Simulation summary

triclinic WO₃ (P1̄, #2), hole trapped by its own lattice distortion; r2SCAN meta-GGA; EST: 0.35 eV; level position above the VBM: 1.05 eV; lattice distortion energy: 0.70 eV
PbUO₈Se₂ (Pmc2₁, #26), excess electron self-trapped as a small polaron; r2SCAN meta-GGA; EST: 0.74 eV; trap level below the conduction band edge: 1.44 eV; lattice distortion energy: 0.70 eV; activation energy for hopping: 0.25 eV